r2SCAN with HSE06 band edges run on AuAsO₄ (C2/c), Si on the As site finished: (0/-) defect level above the top of the valence band = 1.58 eV, (0/-) defect level below the bottom of the conduction band = 2.13 eV
r2SCAN meta-GGA run on La2NpN4 (Pbam) finished: main component Vzz of the EFG tensor at La = -11.5 ×10²¹ V/m², (Vxx − Vyy)/Vzz at the La site = 0.47, absolute value of eQV_zz/h at the lanthanum nucleus = 57.4 MHz, highest La NQR frequency = 12.0 MHz
r2SCAN with HSE06 band edges run on BaGe2P2 (P42mc), Si on P's site finished: (0/-) defect level above the top of the valence band = 0.56 eV, (0/-) defect level below the bottom of the conduction band = 0.70 eV
r2SCAN+SOC run on KBCl4 (P21/m) finished: spin-orbit-induced spin splitting in the valence band = 0.00 meV, spin-splitting parameter α of the valence band = 0.00 eV Å, spin-orbit-induced spin splitting in the conduction band = 0.00 meV, spin-splitting parameter α of the conduction band = 0.00 eV Å